Crystal  Space group  System  Method  Remark  Result
La4N2Se3  C2/c  interstitial N  r2SCAN+rVV10 with HSE06 band edges  further charges may be stable  unpaired-electron count n_unp at a net charge of +3 0.00; unpaired-electron count n_unp at a net charge of 0 1; unpaired-electron count n_unp at a net charge of -1 0.00; unpaired-electron count n_unp at a net charge of -3 0.00
chalcopyrite-ordered GaSb₀.₅As₀.₅  -  Sbᵢ  r2SCAN+rVV10 with HSE06 band edges  -  unpaired-electron count n_unp at a net charge of +1 0.00; unpaired-electron count n_unp at a net charge of 0 1; unpaired-electron count n_unp at a net charge of -1 0.00
Ba2TiS4  P21/m  Nb on Ti's site  r2SCAN+rVV10 with HSE06 band edges  further charges may be stable  unpaired-electron count n_unp at a net charge of +1 0.00; unpaired-electron count n_unp at a net charge of 0 1
orthorhombic Al₄Bi₂O₉  Pbam  Pb(Bi)  r2SCAN with HSE06 band edges  -  unpaired-electron count n_unp at a net charge of +1 0.00; unpaired-electron count n_unp at a net charge of 0 1; unpaired-electron count n_unp at a net charge of -1 0.00
BaHfF6  Cmme  La on Ba's site  r2SCAN with HSE06 band edges  further charges may be stable  unpaired-electron count n_unp at a net charge of +1 0.00; unpaired-electron count n_unp at a net charge of 0 1
tetragonal AsNbO₅  P4/n  N(O), site 8g at 0.05 0.7 0.77  r2SCAN with HSE06 band edges  further charges may be stable  unpaired-electron count n_unp at a net charge of +3 0.00; unpaired-electron count n_unp at a net charge of 0 1; unpaired-electron count n_unp at a net charge of -1 0.00
orthorhombic Ba₂Nb₂O₇  Cmc2₁  W(Nb), site 4a at 0 0.34 0.45  r2SCAN with HSE06 band edges  further charges may be stable  unpaired-electron count n_unp at a net charge of +1 0.00; unpaired-electron count n_unp at a net charge of 0 1
α-GeTe  R3m  As on Ge's site  r2SCAN+rVV10 with HSE06 band edges  -  unpaired-electron count n_unp at a net charge of +1 0.00; unpaired-electron count n_unp at a net charge of 0 1
Cs2Sn(NH2)6  P-3  Eu on Sn's site  r2SCAN+rVV10 with HSE06 band edges  further charges may be stable  unpaired-electron count n_unp at a net charge of 0 5; unpaired-electron count n_unp at a net charge of -1 6; unpaired-electron count n_unp at a net charge of -2 7
orthorhombic Mo₂O₁₁P₂  Pnma  Cl(O), site 4c at 0.05 0.25 0.08  r2SCAN with HSE06 band edges  -  unpaired-electron count n_unp at a net charge of +1 0.00; unpaired-electron count n_unp at a net charge of 0 1
alpha-germanium nitride  -  Ni(Ge), site 6c at 0.08 0.51 0  r2SCAN with HSE06 band edges  further charges may be stable  unpaired-electron count n_unp at a net charge of +1 1; unpaired-electron count n_unp at a net charge of 0 2; unpaired-electron count n_unp at a net charge of -1 3; unpaired-electron count n_unp at a net charge of -2 2
dehydroxylated pyrophyllite (Al₂O₁₁Si₄)  -  Alᵢ  r2SCAN+rVV10 with HSE06 band edges  -  unpaired-electron count n_unp at a net charge of +3 0.00; unpaired-electron count n_unp at a net charge of +2 1; unpaired-electron count n_unp at a net charge of +1 0.00; unpaired-electron count n_unp at a net charge of 0 1; unpaired-electron count n_unp at a net charge of -1 0.00